Computed values

| Formula | Space group | Method | Conventional cell volume (7 atoms) [Å³] |
|---|---|---|---|
| NiCu$_6$ | P$\bar{1}$, #2 | EAM (force field) | 81.92 |